Computed values

r2SCAN+rVV10 run on trigonal RbNa2CoV2O8 [P-3m1] finished: net moment = 0.00 μB/formula unit
r2SCAN+D4 run on triclinic S3O4F6 [P1] finished: net moment = 0.00 μB/formula unit